Calculated properties

LDA run on Cd4MgS3Te2 in I-4m2, No. 119, (100) surface plane, 8.6 Å thick film (remark: doubtful: it includes the strain energy of another functional's geometry) finished: specific surface energy = 0.4 J/m^2
r²SCAN run on Ca6Si2N in Fm-3m finished: average net Bader charge per Ca atom = 1.28 e, average net Bader charge per Si atom = -2.58 e, average net Bader charge per N atom = -1.99 e
PET-OMat-S (machine-learned potential) run on HfWV2C4 in C2/m finished: lowest Γ-point phonon frequency excluding acoustic modes (imaginary reported as negative) = 64.11 cm-1
r2SCAN+U run on cubic perovskite MnCsF3, at T = 300 K finished: percentage ratio of third-order to harmonic forces under classical thermal sampling = 28, 4ph percentage of the scattering rate of heat-carrying modes = 11, percentage of lattice thermal conductivity from wave-like tunnelling = 8